Computed values

Compound & Symmetry & Method & Result \\
\hline
BeF$_4$Li$_2$ & I$\bar{4}$2m & r²SCAN+rVV10 & theoretical band gap 8.82 eV \\
Li6NCl3 & R3m & r²SCANh & theoretical least direct gap 2.36 eV; density 1.73 g/cm³; energy above competing phases 36 meV/atom \\